Computed values

tetragonal MgInAlSe4 (I-4), +1.5% biaxial strain in the (110) plane, other dimensions held by DD-RSH-CAM => calculated electronic band gap 3.25 eV
NaTiO2 (C2/m) by r²SCAN+U => calculated electronic band gap 1.44 eV
monoclinic Cu8AgAu (P2/m) by MGGAC => calculated electronic band gap 0.00 eV
tetragonal LiZn2GaS4 (I-42m), -0.8% biaxial strain in the (100) plane by B1WC => calculated electronic band gap 3.56 eV
rutile-type zirconium dioxide, +3% biaxial strain in the (001) plane by HSE12s => calculated electronic band gap 5.31 eV; vs measured: unstrained ZrO2 (phase not stated): band gap = 5.8 eV
GaAl2N3, (010) thin film, about 14 Å thick ({110} on the underlying cubic axes) by HSEsol => calculated electronic band gap 3.72 eV
orthorhombic SnPtS4 (Imma), on the lattice of SnPtSe4 by r²SCAN => calculated electronic band gap 1.06 eV
rhombohedral RhPd4 (R-3m), (10-11) surface, 9.4 Å film by HSE => calculated electronic band gap 0.00 eV